DFT results

Compound	Symmetry	System	Method	Remark	Result
tetragonal Ba$_2$Ga$_3$Al$_4$Sn	P$\bar{4}$m2, no. 115	-	r2SCAN	-	Al 3p PDOS per atom integrated over occupied states 2.2; normalized first moment of the occupied Al 3p projected density of states about E$_F$ -3.54 eV; Sn 5s PDOS per atom integrated over occupied states 1.3; normalized first moment of the occupied Sn 5s projected density of states about E$_F$ -7.75 eV; Sn 5p PDOS per atom integrated over occupied states 2.9; normalized first moment of the occupied Sn 5p projected density of states about E$_F$ -3.46 eV
trigonal LaMgAg$_2$In$_2$	P$\bar{3}$m1, no. 164	-	PET-MAD-S 1.6 (machine-learned potential)	-	V/N 23 Å^3/atom
monoclinic PtAuZn$_4$	C2/m, no. 12	-	r2SCAN	-	450 nm reflectance 71 %; 550 nm reflectance 77 %; 633 nm reflectance 76 %; 650 nm reflectance 77 %
NiBSe3	C2/m	at 300 K	r²SCAN+rVV10	-	lattice thermal conductivity κ$_L$ 33 W m-1 K-1; k$_L$ (no isotope scattering) 36 W m-1 K-1; lattice contribution to the thermal conductivity with 100 nm grains 12 W m-1 K-1; thermal diffusivity α (lattice only) 17 mm²/s; C$_V$ 1.95 MJ/(m³ K); heat-capacity-weighted anharmonic phonon linewidth as a percentage of frequency 0.48
rhombohedral Ag$_7$Mg$_3$Co$_7$Pt$_3$Au$_6$O$_{26}$	R3, no. 146	-	r²SCAN+U	-	density 9.32 g/cc; decomposition energy ΔE$_d$ (compound minus competing phases) -3 meV per atom
triclinic C$_{10}$H$_8$Br$_2$F$_2$N$_2$Pd	P$\bar{1}$, no. 2	-	r²SCAN-L	-	calculated lowest direct bandgap 2.479 eV
MgLaY	I4mm	-	r²SCAN+SOC	-	V/N 31 Å^3/atom
orthorhombic KCuZrSe$_3$	Cmcm, no. 63	-	r2SCAN	-	m*$_h$,a 0.21 m_e; m$_h$* (∥ c) 0.67 m_e; m$_h$* along b 9.7 m_e
hexagonal AgAuIn$_2$O$_4$	P$\bar{6}$m2, no. 187	hydrogen interstitial defect	HSE06	-	transition level ε(+1/0) measured from the VBM 0.66 eV; transition level ε(+1/0) measured down from the CBM 0.07 eV
tetragonal Pd$_5$SnP	P4/mmm, no. 123	-	PBEsol	-	e-ph resistivity at 300 K (I ∥ ab) 19.42 μΩ-cm; c-axis resistivity due to electron-phonon scattering at 300 K 16.18 μΩ-cm; λ$_e$-ph 0.316; electron mean free path at 300 K 9.455 nm
tetragonal Sr$_3$Sc$_2$O$_6$	I4/mmm, no. 139	vacancy on the oxygen sublattice, 8g site at (0, 0.5, 0.08)	HSE06	further charges may be stable	transition level ε(+2/+1) measured from the VBM 2.93 eV; transition level ε(+2/+1) measured down from the CBM 1.12 eV; transition level ε(+1/0) measured from the VBM 3.59 eV; transition level ε(+1/0) measured down from the CBM 0.46 eV
orthorhombic Nd$_3$FeO$_6$	Cmc2$_1$, no. 36	absolute temperature 300 K	r²SCAN+U	-	frequency at which the normalised accumulated lattice thermal conductivity for 100 nm crystallites reaches 50% 61 cm^-1; frequency at which the normalised accumulated lattice thermal conductivity for 100 nm crystallites reaches 90% 184 cm^-1
orthorhombic ordered Cd$_{0.25}$Hg$_{0.75}$Te	Pmn2$_1$, no. 31	(001) in-plane biaxial strain of -0.75%	Stillinger-Weber (force field)	-	energy relative to the unstrained structure 0.854 meV per atom; mean in-plane normal stress in the tension-positive convention -0.545 GPa
usovite (Ba$_2$CaMgAl$_2$F$_{14}$)	-	absolute temperature 600 K	r2SCAN	-	frequency at which the normalised accumulated lattice thermal conductivity for 100 nm crystallites reaches 50% 54 cm^-1; frequency at which the normalised accumulated lattice thermal conductivity for 100 nm crystallites reaches 90% 371 cm^-1
CuNb4Te2Se6	C2/m	-	r²SCAN+rVV10	-	net magnetization 0.0 μ_B/atom
tetragonal LaAuO	P4/nmm, no. 129	(101) surface plane, 3.5 Å thick film	HSE12s	-	E$_{vac}$ − E$_{VBM}$ 3.8 eV